Simulation summary

crystal & symmetry & system & functional & remark & result \\
\hline
BaAuZnGe2 & I-4m2 & - & DFT-r2SCAN & - & Poisson's ratio (μ) 0.31; D$_{calc}$ 8.17 g cm⁻³; bulk modulus 66.8 GPa \\
a-Co$_{45}$Fe$_{28}$Sc$_{5}$B$_{22}$ (at.%) & - & - & DFT-r2SCAN & a learned potential made the glass & harmonic lattice specific heat C$_{V}$ at 500 K 0.501 kJ/(kg K); harmonic lattice specific heat C$_{V}$ at 600 K 0.510 kJ/(kg K) \\
CrSnO(BO3) & Pnma & - & r2SCAN+U & - & relative change in magnetic moment per unit volumetric strain, (dM/M)/(dV/V) 0.09; bulk modulus 92.9 GPa \\
Pm-3n Nb3Au(110) on F-43m SiC(110) & - & - & r2SCAN+rVV10 & - & shortest interatomic distance across the interface 2.20 angstrom; interfacial dipole -1.03 eV \\
AuGeTe & P2$_{1}$/c & - & r2SCAN+rVV10 & - & optical reflectivity R at 450 nm 53 %; optical reflectivity R at 550 nm 53 %; optical reflectivity R at 633 nm 51 %; optical reflectivity R at 650 nm 51 % \\
BaSrAgBi & F$\bar{4}$3m & - & r2SCAN+rVV10 & - & distance to the convex hull 77 meV/atom; E$_{coh}$ 3.22 eV/atom; D$_{calc}$ 6.60 g cm⁻³; ΔE$_{f}$ with SOC -0.740 eV/atom \\
SrAg6F8 & R-3 & - & r2SCAN+SOC & - & SOC-corrected r2SCAN band gap 1.12 eV \\
Cu2CdGeSe2S2 & C2 & - & DFT-HSE06 & - & computed bandgap energy 1.2 eV \\
silicon nitride (0001) (β-silicon nitride type)–CuZn(110) interface & - & - & r2SCAN+rVV10 with HSE06 band edges & - & n-type Schottky barrier height 3.71 eV \\
Zn3InGaO6 & R3m & interstitial H, in the growth that favours it most & r2SCAN with HSE06 band edges & - & energy of defect formation with the Fermi level at the gap centre 0.18 eV \\
Ca$_{2}$V$_{2}$O$_{7}$ (calcium pyrovanadate) & P$\bar{1}$ & - & DFT-PBEsol & - & lowest zone-center optical phonon frequency (negative if imaginary) 62.69 1/cm; ε$_{∞}$ (isotropic average) 4.077; static refractive index n(0) averaged over directions 2.019 \\
Co$_{2}$PtNi$_{2}$Al$_{5}$ & Amm2 & - & PET-OMat-S (machine-learned potential) & - & lowest zone-center optical phonon frequency (negative if imaginary) 51.50 1/cm \\
Hf$_{6}$MoZn$_{5}$ & Cmmm & - & DFT-r2SCAN & - & optical absorption per unit volume of a small spherical particle in water between 400 and 700 nm 11 μm²/μm³; optical absorption per unit volume of a small spherical particle in water between 700 and 1350 nm 3.7 μm²/μm³ \\
Sc$_{3}$MgCu$_{2}$ & P4/mmm & - & DFT-r2SCAN & - & mean Sc Bader volume 13.5 Å³; mean Mg Bader volume 22.8 Å³; mean Cu Bader volume 25.8 Å³ \\
Mg$_{14}$ZnNiO$_{16}$ & Pmmm & - & DFT-HSE06 & - & high-frequency relative permittivity 3.18; refractive index n 1.78; optical anisotropy Δn 0.017; below-bandgap Fresnel reflectance 0.079; clamped-ion polarisability 30.0 Å³ per formula unit \\
WMnIr$_{2}$ & P4/mmm & - & DFT-r2SCAN & - & quadrupole asymmetry parameter for tungsten 0.00; V$_{zz}$(Mn) 2.33 ×10²¹ V/m²; quadrupole asymmetry parameter for manganese 0.00; Mn quadrupolar coupling constant C$_{Q}$ (absolute value) 18.6 MHz; Mn NQR frequency ν$_{NQR}$ (highest line) 5.57 MHz \\
RhIr$_{5}$Ga$_{6}$ & Cmmm & - & DFT-r2SCAN & - & interband imaginary permittivity ε″ at 0.5 eV 24; interband imaginary permittivity ε″ at 0.75 eV 25; interband imaginary permittivity ε″ at 1 eV 27; interband imaginary permittivity ε″ at 1.25 eV 21; interband imaginary permittivity ε″ at 1.5 eV 20; interband imaginary permittivity ε″ at 2 eV 16 \\
Sc$_{2}$S$_{3}$ (discandium trisulfide) & Fddd & - & r2SCAN+SOC & - & intrinsic Seebeck coefficient at 900 K -229 μV/K \\
tungsten/cadmium sulfide (10$\bar{1}$0) interface & - & - & DFT-r2SCAN & - & specific interface energy γ$_{i}$ 1.46 J/m^2 \\
MgHgZn$_{2}$Se$_{4}$ & I$\bar{4}$2m & H$_\text{i}$ & r2SCAN+rVV10 with HSE06 band edges & - & transition level (+1/-1) above E$_{v}$ 1.61 eV; transition level (+1/-1) below E$_{c}$ 0.36 eV \\
ordered Ta$_{0.5}$Nb$_{0.5}$Mo & P4/mmm & - & DFT-PBEsol & - & lowest zone-center optical phonon frequency (negative if imaginary) 119.2 1/cm; phonon resistivity ρ$_{ph}$ perpendicular to c at T = 300 K 4.368 μΩ·cm; 300 K lattice-scattering resistivity along c 4.515 μΩ·cm; λ$_{ep}$ 0.266; electron mean free path λ (300 K) 16.01 nm \\
ZrVRu$_{2}$ & P4/mmm & - & DFT-PBEsol & - & lowest zone-center optical phonon frequency (negative if imaginary) 99.75 1/cm \\
cubic carbon(111) grown on rhombohedral NaRhO$_{2}$(10$\bar{1}$4) & - & - & r2SCAN+rVV10 & - & shortest interatomic distance across the interface 1.43 angstrom \\
La$_{2}$RhGa$_{10}$ & I4/mmm & - & DFT-r2SCAN & - & plasma frequency ω$_{p}$ 3.50 eV; rms Fermi velocity ⟨v_F²⟩^(1/2) 5.53 ×10⁵ m/s; product of electrical resistivity ρ and carrier mean free path λ 24.7 ×10⁻¹⁶ Ω m²; lowest Drude plasma frequency 2.54 eV; maximum plasma frequency 3.89 eV; ρ × λ (best axis) 20.4 ×10⁻¹⁶ Ω m² \\
Cu$_{2}$SnSiAs$_{4}$ & I$\bar{4}$ & - & DFT-r2SCAN & - & bare intraband plasma frequency ħω_p 3.74 eV; lowest of the three principal unscreened plasma energies 3.67 eV; lowest bulk plasmon energy 16.26 eV; solar absorptance α$_{s}$ (opaque) 55 %; visible transmittance T$_{vis}$ at a film thickness of 10 nm 55 %; width of the photon-energy range with hyperbolic dispersion 0.00 eV \\
GaAl$_{2}$Sb$_{3}$ & Cc & at 600 K & r2SCAN+rVV10 & - & median phonon mean free path for heat conduction 520 nm; median heat-carrier speed 2.5 km s⁻¹; median lifetime of heat-carrying phonons 210 ps \\
Sm$_{4}$N$_{2}$S$_{3}$ & C2/m & at 300 K & DFT-r2SCAN & - & force from third-order IFCs as % of that from second-order IFCs at classical thermal displacements 15; percentage contribution of four-phonon processes to the scattering of heat-carrying phonons 7; wave-like tunneling share of κ$_{L}$ in percent 1 \\
C2H8N2 & P21/c & at 3 GPa & r2SCAN+D4 & - & electron effective mass 0.58 m0 \\
Ag$_{2}$Zn$_{2}$F$_{7}$ (110) & Fd$\bar{3}$m & terminated by a half-occupied layer of F over a half-occupied layer of AgZn, a half-occupied layer of F and AgZnF$_{3}$ & DFT-r2SCAN & - & outward displacement of the outermost F atoms relative to the slab centre -0.20 angstrom \\
YSi$_{3}$N$_{5}$ & P2$_{1}$2$_{1}$2$_{1}$ & - & r2SCAN shifted to the HSE06 gap & - & n (E ∥ a, λ = 589 nm) 2.17; b-axis refractive index at 589 nm 2.17; refractive index n$_{c}$ at 589 nm 2.16 \\
MgTi$_{2}$O$_{2}$(PO$_{4}$)$_{2}$ & P2$_{1}$/c & Al$_\text{Mg}$ & DFT-HSE06 & further charges may be stable & donor level (+1/0) above E$_{v}$ 3.97 eV; donor level (+1/0) below E$_{c}$ 1.10 eV \\
Sc$_{3}$Zr$_{3}$MnAs$_{2}$ & P$\bar{6}$2m & - & DFT-r2SCAN & - & V$_{zz}$(Sc) 0.55 ×10²¹ V/m²; quadrupole asymmetry parameter for scandium 0.89; Sc quadrupolar coupling constant C$_{Q}$ (absolute value) 2.93 MHz; Sc NQR frequency ν$_{NQR}$ (highest line) 0.574 MHz; V$_{zz}$(Zr) -4.34 ×10²¹ V/m²; quadrupole asymmetry parameter for zirconium 0.10 \\